Simulation summary

tetragonal perovskite TiSnO3 (P4mm) / r2SCAN shifted to the HSE06 gap / computed absorption onset energy minus bandgap: 1.23 eV / direct optical absorption onset E_onset at 10 μm⁻¹: 3.60 eV / absorption coefficient at 589 nm from direct transitions: 0.00 per μm / ideal solar conversion efficiency of a 0.5 micron thick PV cell without phonon-assisted absorption: 1.1 %
Pb3CdSe4 (R-3m, rhombohedral) / r2SCAN+rVV10 shifted to the HSE06 gap / computed absorption onset energy minus bandgap: 0.68 eV / direct optical absorption onset E_onset at 10 μm⁻¹: 1.96 eV / absorption coefficient at 589 nm from direct transitions: 21 per μm / ideal solar conversion efficiency of a 0.5 micron thick PV cell without phonon-assisted absorption: 19.0 %
CuNiI4 (C2, monoclinic) / r2SCAN+U+rVV10 shifted to the HSE06 gap / computed absorption onset energy minus bandgap: 0.12 eV / direct optical absorption onset E_onset at 10 μm⁻¹: 1.17 eV / absorption coefficient at 589 nm from direct transitions: 13 per μm / ideal solar conversion efficiency of a 0.5 micron thick PV cell without phonon-assisted absorption: 28.7 %
Li2EuGeSeS3 (Cm, monoclinic) / r2SCAN shifted to the HSE06 gap / computed absorption onset energy minus bandgap: 0.10 eV / direct optical absorption onset E_onset at 10 μm⁻¹: 2.92 eV / absorption coefficient at 589 nm from direct transitions: 0.00 per μm / ideal solar conversion efficiency of a 0.5 micron thick PV cell without phonon-assisted absorption: 17.5 %
LaAgOTe (P4/nmm) / r2SCAN shifted to the HSE06 gap / computed absorption onset energy minus bandgap: 0.07 eV / direct optical absorption onset E_onset at 10 μm⁻¹: 2.97 eV / absorption coefficient at 589 nm from direct transitions: 0.00 per μm / ideal solar conversion efficiency of a 0.5 micron thick PV cell without phonon-assisted absorption: 12.6 %
HgInF6 (P-1) / r2SCAN shifted to the HSE06 gap / computed absorption onset energy minus bandgap: 0.11 eV / direct optical absorption onset E_onset at 10 μm⁻¹: 1.89 eV / absorption coefficient at 589 nm from direct transitions: 23 per μm / ideal solar conversion efficiency of a 0.5 micron thick PV cell without phonon-assisted absorption: 23.9 %
BaPd4O8 (R-3m, rhombohedral) / r2SCAN shifted to the HSE06 gap / computed absorption onset energy minus bandgap: 0.05 eV / direct optical absorption onset E_onset at 10 μm⁻¹: 2.19 eV / absorption coefficient at 589 nm from direct transitions: 8.1 per μm / ideal solar conversion efficiency of a 0.5 micron thick PV cell without phonon-assisted absorption: 28.8 %
Rb3LaNp2Te6 (C2/m) / r2SCAN+rVV10 shifted to the HSE06 gap / computed absorption onset energy minus bandgap: 0.42 eV / direct optical absorption onset E_onset at 10 μm⁻¹: 2.34 eV / absorption coefficient at 589 nm from direct transitions: 2.6 per μm / ideal solar conversion efficiency of a 0.5 micron thick PV cell without phonon-assisted absorption: 16.1 %
Ni2PdTiO6 (R3) / r2SCAN+U shifted to the HSE06 gap / computed absorption onset energy minus bandgap: 0.18 eV / direct optical absorption onset E_onset at 10 μm⁻¹: 2.55 eV / absorption coefficient at 589 nm from direct transitions: 0.00 per μm / ideal solar conversion efficiency of a 0.5 micron thick PV cell without phonon-assisted absorption: 14.7 %
YCuSnSe3 (Cmcm, orthorhombic) / r2SCAN shifted to the HSE06 gap / computed absorption onset energy minus bandgap: 0.47 eV / direct optical absorption onset E_onset at 10 μm⁻¹: 2.63 eV / absorption coefficient at 589 nm from direct transitions: 0.82 per μm / ideal solar conversion efficiency of a 0.5 micron thick PV cell without phonon-assisted absorption: 15.1 %
Rb3Dy3HfSe8 (R-3m, rhombohedral) / r2SCAN+rVV10 shifted to the HSE06 gap (remark: 4f levels left out) / computed absorption onset energy minus bandgap: 0.41 eV / direct optical absorption onset E_onset at 10 μm⁻¹: 3.29 eV / absorption coefficient at 589 nm from direct transitions: 0.00 per μm / ideal solar conversion efficiency of a 0.5 micron thick PV cell without phonon-assisted absorption: 8.7 %
NaTlPb2Br6 (R3, rhombohedral) / r2SCAN shifted to the HSE06 gap+SOC / computed absorption onset energy minus bandgap: 0.04 eV / direct optical absorption onset E_onset at 10 μm⁻¹: 3.13 eV / absorption coefficient at 589 nm from direct transitions: 0.00 per μm / ideal solar conversion efficiency of a 0.5 micron thick PV cell without phonon-assisted absorption: 13.5 %
AgZn2AlSe4 (I-42m, tetragonal) / r2SCAN shifted to the HSE06 gap / computed absorption onset energy minus bandgap: 0.11 eV / direct optical absorption onset E_onset at 10 μm⁻¹: 3.56 eV / absorption coefficient at 589 nm from direct transitions: 0.00 per μm / ideal solar conversion efficiency of a 0.5 micron thick PV cell without phonon-assisted absorption: 15.7 %
MnTi2GeO6 (R3, rhombohedral) / r2SCAN+U shifted to the HSE06 gap / computed absorption onset energy minus bandgap: 0.29 eV / direct optical absorption onset E_onset at 10 μm⁻¹: 2.73 eV / absorption coefficient at 589 nm from direct transitions: 0.00 per μm / ideal solar conversion efficiency of a 0.5 micron thick PV cell without phonon-assisted absorption: 9.8 %
Tl3Tm3NpS8 (R-3m, rhombohedral) / r2SCAN+rVV10 shifted to the HSE06 gap (remark: 4f levels left out) / computed absorption onset energy minus bandgap: 0.61 eV / direct optical absorption onset E_onset at 10 μm⁻¹: 3.49 eV / absorption coefficient at 589 nm from direct transitions: 0.013 per μm / ideal solar conversion efficiency of a 0.5 micron thick PV cell without phonon-assisted absorption: 7.8 %
MgFeAs2O7 (P21/c) / r2SCAN+U shifted to the HSE06 gap / computed absorption onset energy minus bandgap: 1.86 eV / direct optical absorption onset E_onset at 10 μm⁻¹: 5.44 eV / absorption coefficient at 589 nm from direct transitions: 0.00 per μm / ideal solar conversion efficiency of a 0.5 micron thick PV cell without phonon-assisted absorption: 0.4 %